Calculations on Ta4NbSe10 in R3m with r²SCAN+rVV10 yield a Ta 5d PDOS at E$_{F}$ (states/eV/Ta atom) of 1.01, a Nb 4d PDOS at E$_{F}$ (states/eV/Nb atom) of 0.80 and a Se 4p PDOS at E$_{F}$ (states/eV/Se atom) of 0.13. Calculations on Sn$_{2}$Pt in Pnnm, #58 with r²SCAN yield a Pt 5d PDOS at E$_{F}$ (states/eV/Pt atom) of 0.18, a Sn 5s PDOS at E$_{F}$ (states/eV/Sn atom) of 0.066 and a Sn 5p PDOS at E$_{F}$ (states/eV/Sn atom) of 0.53. With r²SCAN, we obtain for HfY$_{3}$As$_{4}$ in Cmmm, #65 an Y 4d PDOS at E$_{F}$ (states/eV/Y atom) of 0.26, a Hf 5d PDOS at E$_{F}$ (states/eV/Hf atom) of 0.52, an As 4s PDOS at E$_{F}$ (states/eV/As atom) of 0.003 and an As 4p PDOS at E$_{F}$ (states/eV/As atom) of 0.075. Calculations on PtPd$_{8}$Sr$_{3}$ in R$\bar{3}$m, #166 with r²SCAN yield a Sr 4d PDOS at E$_{F}$ (states/eV/Sr atom) of 0.14, a Pd 4d PDOS at E$_{F}$ (states/eV/Pd atom) of 0.82 and a Pt 5d PDOS at E$_{F}$ (states/eV/Pt atom) of 0.99. Calculations on ScLaP in P4/nmm, #129 with r²SCAN yield a La 5d PDOS at E$_{F}$ (states/eV/La atom) of 0.32, a La 4f PDOS at E$_{F}$ (states/eV/La atom) of 0.066, a Sc 3d PDOS at E$_{F}$ (states/eV/Sc atom) of 0.65 and a P 3p PDOS at E$_{F}$ (states/eV/P atom) of 0.060. With r²SCAN, we obtain for PtRuTa$_{2}$ in P4/mmm, #123 a Ta 5d PDOS at E$_{F}$ (states/eV/Ta atom) of 0.87, a Ru 4d PDOS at E$_{F}$ (states/eV/Ru atom) of 0.54 and a Pt 5d PDOS at E$_{F}$ (states/eV/Pt atom) of 0.23. Calculations on CuTeSe$_{2}$ in Cm, #8 with r²SCAN+rVV10 yield a Cu 3d PDOS at E$_{F}$ (states/eV/Cu atom) of 0.21, a Te 5s PDOS at E$_{F}$ (states/eV/Te atom) of 0.007, a Te 5p PDOS at E$_{F}$ (states/eV/Te atom) of 0.25 and a Se 4p PDOS at E$_{F}$ (states/eV/Se atom) of 0.31. Calculations on In$_{2}$Pd$_{2}$Ti$_{3}$ in R$\bar{3}$m, #166 with r²SCAN yield a Ti 3d PDOS at E$_{F}$ (states/eV/Ti atom) of 0.67, a Pd 4d PDOS at E$_{F}$ (states/eV/Pd atom) of 0.17, an In 5s PDOS at E$_{F}$ (states/eV/In atom) of 0.013 and an In 5p PDOS at E$_{F}$ (states/eV/In atom) of 0.15. With r²SCAN+rVV10, we obtain for U$_{2}$MnTl$_{2}$Se$_{6}$ in C2/m, #12 a Tl 6s PDOS at E$_{F}$ (states/eV/Tl atom) of 0.003, a Tl 6p PDOS at E$_{F}$ (states/eV/Tl atom) of 0.012, a Mn 3d PDOS at E$_{F}$ (states/eV/Mn atom) of 0.011, a U 6d PDOS at E$_{F}$ (states/eV/U atom) of 0.060, a U 5f PDOS at E$_{F}$ (states/eV/U atom) of 0.91 and a Se 4p PDOS at E$_{F}$ (states/eV/Se atom) of 0.043. With r²SCAN, we obtain for NdCu9Al2 in I41/amd a Nd 5d PDOS at E$_{F}$ (states/eV/Nd atom) of 1.38, a Cu 3d PDOS at E$_{F}$ (states/eV/Cu atom) of 0.14 and an Al 3p PDOS at E$_{F}$ (states/eV/Al atom) of 0.74. Calculations on PdScB$_{4}$ in Pbam, #55 with r²SCAN yield a Sc 3d PDOS at E$_{F}$ (states/eV/Sc atom) of 0.53, a Pd 4d PDOS at E$_{F}$ (states/eV/Pd atom) of 0.48 and a B 2p PDOS at E$_{F}$ (states/eV/B atom) of 0.20. With r²SCAN, we obtain for PtRu$_{3}$Y$_{4}$ in P4/mmm, #123 an Y 4d PDOS at E$_{F}$ (states/eV/Y atom) of 0.32, a Ru 4d PDOS at E$_{F}$ (states/eV/Ru atom) of 0.49 and a Pt 5d PDOS at E$_{F}$ (states/eV/Pt atom) of 0.25. With r²SCAN, we obtain for ScAg$_{3}$F$_{7}$ in Cm, #8 an Ag 4d PDOS at E$_{F}$ (states/eV/Ag atom) of 1.37, a Sc 3d PDOS at E$_{F}$ (states/eV/Sc atom) of 0.035 and a F 2p PDOS at E$_{F}$ (states/eV/F atom) of 0.24. Calculations on Zn$_{2}$Mg$_{4}$Sc$_{5}$ in Pbam, #55 with r²SCAN yield a Sc 3d PDOS at E$_{F}$ (states/eV/Sc atom) of 1.40 and a Zn 3d PDOS at E$_{F}$ (states/eV/Zn atom) of 0.017. With r²SCAN, we obtain for IrCoV$_{6}$ in Pm$\bar{3}$, #200 a V 3d PDOS at E$_{F}$ (states/eV/V atom) of 0.56, a Co 3d PDOS at E$_{F}$ (states/eV/Co atom) of 0.63 and an Ir 5d PDOS at E$_{F}$ (states/eV/Ir atom) of 0.13. With r²SCAN, we obtain for NiAgSe$_{3}$ in C2/m, #12 an Ag 4d PDOS at E$_{F}$ (states/eV/Ag atom) of 0.062, a Ni 3d PDOS at E$_{F}$ (states/eV/Ni atom) of 0.15 and a Se 4p PDOS at E$_{F}$ (states/eV/Se atom) of 0.13. Calculations on U$_{2}$N$_{2}$Se in P$\bar{3}$m1, #164 with r²SCAN yield a U 6d PDOS at E$_{F}$ (states/eV/U atom) of 0.13, a U 5f PDOS at E$_{F}$ (states/eV/U atom) of 1.72, a N 2p PDOS at E$_{F}$ (states/eV/N atom) of 0.032 and a Se 4p PDOS at E$_{F}$ (states/eV/Se atom) of 0.082. With r²SCAN, we obtain for Au$_{2}$AgY$_{4}$ in R$\bar{3}$m, #166 an Y 4d PDOS at E$_{F}$ (states/eV/Y atom) of 1.05, an Ag 4d PDOS at E$_{F}$ (states/eV/Ag atom) of 0.093 and an Au 5d PDOS at E$_{F}$ (states/eV/Au atom) of 0.087. With r²SCAN, we obtain for Al$_{7}$Zn$_{2}$Sr$_{3}$ in R$\bar{3}$m, #166 a Sr 4d PDOS at E$_{F}$ (states/eV/Sr atom) of 0.42, a Zn 3d PDOS at E$_{F}$ (states/eV/Zn atom) of 0.011 and an Al 3p PDOS at E$_{F}$ (states/eV/Al atom) of 0.31. Calculations on EuLiBr$_{4}$ in I4$_{1}$/a, #88 with r²SCAN+rVV10 yield a Eu 5d PDOS at E$_{F}$ (states/eV/Eu atom) of 0.039, a Eu 4f PDOS at E$_{F}$ (states/eV/Eu atom) of 1.60 and a Br 4p PDOS at E$_{F}$ (states/eV/Br atom) of 0.50. With r²SCAN, we obtain for Al$_{2}$RhTa in P4/mmm, #123 a Ta 5d PDOS at E$_{F}$ (states/eV/Ta atom) of 0.50, a Rh 4d PDOS at E$_{F}$ (states/eV/Rh atom) of 0.35 and an Al 3p PDOS at E$_{F}$ (states/eV/Al atom) of 0.13. Calculations on AlZnNi$_{14}$ in Amm2, #38 with r²SCAN yield a Ni 3d PDOS at E$_{F}$ (states/eV/Ni atom) of 1.05, a Zn 3d PDOS at E$_{F}$ (states/eV/Zn atom) of 0.013 and an Al 3p PDOS at E$_{F}$ (states/eV/Al atom) of 0.22. With r²SCAN, we obtain for Co3RuSb8 in P2/m a Co 3d PDOS at E$_{F}$ (states/eV/Co atom) of 0.41, a Ru 4d PDOS at E$_{F}$ (states/eV/Ru atom) of 0.16, a Sb 5s PDOS at E$_{F}$ (states/eV/Sb atom) of 0.013 and a Sb 5p PDOS at E$_{F}$ (states/eV/Sb atom) of 0.11. Calculations on AuAgSb$_{4}$ in P2$_{1}$/c, #14 with r²SCAN+rVV10 yield an Ag 4d PDOS at E$_{F}$ (states/eV/Ag atom) of 0.12, an Au 5d PDOS at E$_{F}$ (states/eV/Au atom) of 0.13, a Sb 5s PDOS at E$_{F}$ (states/eV/Sb atom) of 0.056 and a Sb 5p PDOS at E$_{F}$ (states/eV/Sb atom) of 0.47. Calculations on Zn$_{2}$MgCa$_{7}$ in I4/mmm, #139 with r²SCAN yield a Ca 3d PDOS at E$_{F}$ (states/eV/Ca atom) of 0.62 and a Zn 3d PDOS at E$_{F}$ (states/eV/Zn atom) of 0.003. With r²SCAN, we obtain for Hf3TaZn2 in P4/mmm a Hf 5d PDOS at E$_{F}$ (states/eV/Hf atom) of 0.80, a Ta 5d PDOS at E$_{F}$ (states/eV/Ta atom) of 1.00 and a Zn 3d PDOS at E$_{F}$ (states/eV/Zn atom) of 0.015. With r²SCAN, we obtain for Ni$_{2}$CaGeP in I4mm, #107 a Ca 3d PDOS at E$_{F}$ (states/eV/Ca atom) of 0.35, a Ni 3d PDOS at E$_{F}$ (states/eV/Ni atom) of 0.77, a Ge 4s PDOS at E$_{F}$ (states/eV/Ge atom) of 0.039, a Ge 4p PDOS at E$_{F}$ (states/eV/Ge atom) of 0.38 and a P 3p PDOS at E$_{F}$ (states/eV/P atom) of 0.38. With r²SCAN+U, we obtain for YPu3O8 in R-3m an Y 4d PDOS at E$_{F}$ (states/eV/Y atom) of 0.024, a Pu 6d PDOS at E$_{F}$ (states/eV/Pu atom) of 0.017, a Pu 5f PDOS at E$_{F}$ (states/eV/Pu atom) of 0.65 and an O 2p PDOS at E$_{F}$ (states/eV/O atom) of 0.16. Calculations on Ti$_{3}$MnMg$_{2}$S$_{8}$ in R$\bar{3}$m, #166 with r²SCAN yield a Mn 3d PDOS at E$_{F}$ (states/eV/Mn atom) of 0.019, a Ti 3d PDOS at E$_{F}$ (states/eV/Ti atom) of 1.26 and a S 3p PDOS at E$_{F}$ (states/eV/S atom) of 0.080. With r²SCAN, we obtain for In$_{9}$Co$_{2}$Ba in P6/mmm, #191 a Ba 5d PDOS at E$_{F}$ (states/eV/Ba atom) of 0.20, a Co 3d PDOS at E$_{F}$ (states/eV/Co atom) of 0.32, an In 5s PDOS at E$_{F}$ (states/eV/In atom) of 0.021 and an In 5p PDOS at E$_{F}$ (states/eV/In atom) of 0.11. With r²SCAN, we obtain for Al$_{3}$CuIrCoHf$_{3}$ in P$\bar{6}$, #174 a Hf 5d PDOS at E$_{F}$ (states/eV/Hf atom) of 0.23, a Co 3d PDOS at E$_{F}$ (states/eV/Co atom) of 0.23, an Ir 5d PDOS at E$_{F}$ (states/eV/Ir atom) of 0.42, a Cu 3d PDOS at E$_{F}$ (states/eV/Cu atom) of 0.040 and an Al 3p PDOS at E$_{F}$ (states/eV/Al atom) of 0.10. Calculations on In$_{4}$Ca$_{3}$Ge$_{2}$ in P$\bar{6}$2m, #189 with r²SCAN yield a Ca 3d PDOS at E$_{F}$ (states/eV/Ca atom) of 0.30, an In 5s PDOS at E$_{F}$ (states/eV/In atom) of 0.12, an In 5p PDOS at E$_{F}$ (states/eV/In atom) of 0.29, a Ge 4s PDOS at E$_{F}$ (states/eV/Ge atom) of 0.078 and a Ge 4p PDOS at E$_{F}$ (states/eV/Ge atom) of 0.28.